crystal & space group & system & functional & result \\
\hline
Pd$_{8}$W & I4/mmm & - & r2SCAN & formation energy -0.11 eV per atom \\
Ag$_{2}$IrLa$_{8}$ & C2/m & - & r2SCAN & states at Fermi level with spin-orbit coupling 0.96 per eV per atom \\
CsCl-type AlRu & - & Lu$_\text{Ru}$, 1 of 16 replaced & OFR2 & density of states within about 0.4 eV of the Fermi level 0.749 states/eV per atom \\
LaSrI$_{5}$ & P2$_{1}$/m & - & r²SCAN+rVV10 & field gradient Vzz (Sr) -1.87 ×10²¹ V/m²; field gradient's asymmetry (Sr) 0.83; quadrupole coupling size (Sr) 13.8 MHz; highest NQR line (Sr) 2.17 MHz; field gradient Vzz (La) -4.96 ×10²¹ V/m²; field gradient's asymmetry (La) 0.69 \\
Li4OBr2 & I4/mmm & +0.75% uniaxial strain along [110] & PBEsol & energy relative to the unstrained cell 0.172 meV/atom; uniaxial stress, positive in tension 0.499 GPa \\
NiAs-type TiAs & - & neutral Vac$_\text{As}$, at the As-rich extreme & r2SCAN & unrelaxed formation energy 4.19 eV; change of net moment 0.0 μB \\
ZrCu4Zn & F-43m & interstitial H & r2SCAN & binding energy of one added H atom -0.47 eV; volume that one added H atom takes up 3.0 Å³; change of the cell's net moment with one H atom added 0.00 μB \\
Mg2InNbO6 & R3 & - & r2SCAN & computed least direct gap 3.95 eV \\
CoHPO4·H2O & R-3 & - & r²SCAN+U & formation energy -1.68 eV per atom \\
Co$_{3}$MnGe$_{2}$ & P$\bar{3}$m1 & - & r²SCAN + spin-orbit coupling & magnetic anisotropy constant -0.21 MJ/m³; magnetic anisotropy energy -0.024 meV per magnetic atom; spin magnetisation 1.02 T \\
alpha-WB & - & - & r2SCAN & net magnetic moment 0.00 μB per atom \\
ZrBaSe$_{3}$ & Pnma & - & r²SCAN+rVV10 & energy above hull 27 meV/atom; cohesive energy 5.20 eV/atom; density 5.50 g/cm³ \\